| Compound | Space group | System | Method | Remark | Result | expt. |
|---|---|---|---|---|---|---|
| amorphous Hf77Si9Zr9Ta5 oxide | - | - | r2SCAN+rVV10 | a learned potential made the glass; this method failed its lab check; its conductivities tend to be low | AF thermal conductivity at room temperature 0.842 W m⁻¹ K⁻¹; D$_{th}$ at room temperature 0.331 mm²/s | - |
| In$_{3}$S$_{6}$Sc | Pm, monoclinic | - | r2SCAN+rVV10 | - | formation energy per atom -1.08 eV atom⁻¹ | - |
| SrCaCu2O4 | Amm2 | - | HSE | - | calculated E$_{g}$ (direct) 3.39 eV | - |
| Hf$_{3}$In | I4/mmm, tetragonal | - | r²SCAN | - | real part of the dielectric constant at a wavelength of 633 nm 4.4; imaginary part of the dielectric function at 633 nm 20 | - |
| CuSTe$_{2}$TlZr | Cmcm, orthorhombic | - | HSE | - | calculated E$_{g}$ (direct) 0.31 eV; calculated E$_{g}$^SOC 0.22 eV; calculated spin-orbit-corrected direct band-gap energy 0.22 eV | - |
| HfNbTi$_{2}$ | P2$_{1}$/m, monoclinic | - | r²SCAN | - | formation energy per atom 0.08 eV atom⁻¹ | - |
| Fm-3m Al(110) on P4132 Mo3Al2C(110) | - | - | r2SCAN+rVV10 | - | work of separation 3.29 J/m^2; smallest cross-interface atomic separation 2.57 Å; work function difference (Al minus Mo$_{3}$Al$_{2}$C) -0.0300 eV | - |
| Se$_{3}$SnTe$_{3}$Zr$_{2}$ | Cm, monoclinic | - | r2SCAN+rVV10 | - | DOS within ~0.2 eV of E$_{F}$ 0.231 states/eV per atom | - |
| FeOSSr | P2$_{1}$/m, monoclinic | - | r²SCAN | - | Fe–O nearest-neighbor distance 2.01 Å; Fe–S nearest-neighbor distance 2.41 Å; Sr–O nearest-neighbor distance 2.69 Å | - |
| α-tungsten trioxide | P4/nmm, tetragonal | - | HSE | - | calculated band gap 1.76 eV | WO3 (monoclinic I (γ-WO3), P21/c): band gap 2.79 eV (powder, sheet-like crystals, mainly {002} facets) |
| sphalerite zinc selenide | - | Mo$_\text{Zn}$ | r2SCAN with HSE06 band edges | - | E(+/2+) - E$_{VBM}$ 0.90 eV; E$_{CBM}$ - E(+/2+) 1.51 eV; E(0/+) - E$_{VBM}$ 1.93 eV; E$_{CBM}$ - E(0/+) 0.49 eV | - |
| LiLa2NbO6 | P21/c | (011) surface | r²SCAN | - | surface energy γ 0.86 J/m^2 | - |
| anatase hafnium oxide (110) | I4$_{1}$/amd, tetragonal | 7.0 Å film | GGA-PBEsol | - | surface IP 5.93 eV | - |
| Cu$_{5}$Pt$_{3}$ | Cmmm, orthorhombic | - | r²SCAN | - | elastic stiffness C44 89.0 GPa; elastic stiffness C55 87.1 GPa; elastic stiffness C66 95.2 GPa | - |
| interstitial F at the Ge/Si(111) interface | - | 1.95×10¹⁴ per cm² | r²SCAN | another sort of site lies lower | energy change on moving from the main interface site to an interstitial site in the bulk of silicon 0.00 eV; energy of the interstitial configuration at the interface, measured from the primary interface site 0.00 eV; total energy with the impurity replacing Ge in the first atomic layer of Ge minus that with it at the main interface site -0.19 eV; energy change on moving from the main interface site to an interstitial site in the bulk of germanium 0.03 eV | - |
| Co2Sn2Ge | P-4c2 | - | r²SCAN | - | magnetization M 0.39 μ_B/atom | - |